## cubic Au₃In (space group Pm3̄m)
r2SCAN meta-GGA results
volume of the conventional unit cell: 73.62 Å³
number of formula units Z: 1

## trigonal NaIrSe₂ (space group P3̄m1)
PET-OMat-S (machine-learned potential) results
volume of the conventional unit cell: 84.72 Å³
number of atoms in the cell: 4
volume per atom: 21.18 Å³

## CuCd2GaTe4 (space group I-42m)
r2SCAN meta-GGA results
volume of the conventional unit cell (16 atoms): 497.8 Å³

## cubic WNb (space group Pm3̄m)
PW91 results
volume of the conventional unit cell (2 atoms): 34.16 Å³

## NiAs-type nickel(II) telluride
DFT (PBE) results
volume of the conventional unit cell (4 atoms): 73.85 Å³

## monoclinic SbAs₃Se₆ (space group P2₁)
DFT-LDA results
volume of the conventional unit cell: 469.2 Å³
number of formula units Z: 2
volume per atom: 23.46 Å³

## tetragonal ordered CdSe₀.₄Te₀.₆ (space group I4̄m2)
DFT (PBEsol) results
volume of the conventional unit cell (20 atoms): 638.2 Å³
volume per atom: 31.91 Å³

## cubic Pb₂Si (space group Fm3̄m)
DFT (PBE) results
volume of the conventional unit cell: 358.7 Å³
number of atoms in the cell: 12
volume per atom: 29.89 Å³

## monoclinic ordered Al₀.₅Ga₀.₅O (space group Cc)
MACE-MPA-0 (machine-learned potential) results
volume of the conventional unit cell: 245.1 Å³
number of atoms in the cell: 16

## rhombohedral ZnAlSbTe (space group R3m)
DFT (PBEsol) results
volume of the conventional unit cell (hexagonal axes): 342.0 Å³
number of formula units Z: 3

## rhombohedral Hg₄SnSe₅ (space group R3̄m)
r2SCAN meta-GGA results
volume of the conventional unit cell (hexagonal axes): 730.3 Å³
number of atoms in the cell: 30
volume per atom: 24.34 Å³

## tetragonal Sc₂In₂N₃ (space group P4̄m2)
r2SCAN meta-GGA results
volume of the conventional unit cell (77 atoms): 1125 Å³
volume per atom: 14.61 Å³